ordered Cd₀.₇₅Hg₀.₂₅SbAs in No. 160
functional: HSE06 hybrid DFT
remark: doubtful: it includes the strain energy of another functional's geometry
energy of mixing from HgSbAs and CdSbAs in the R3m structure: 8.286 meV/atom